Experimental results

Experiment gives Cs4PbCl6 (R-3c, hexagonal axes, 66 atoms per cell) a unit-cell volume of 2504 Å³.